{"formula": "Rb₃InS₃", "sg": "#12", "xc": "r2SCAN+rVV10", "Rb RMS displacement per axis at 0 K [angstrom]": 0.057, "In RMS displacement per axis at 0 K [angstrom]": 0.043, "S RMS displacement per axis at 0 K [angstrom]": 0.063}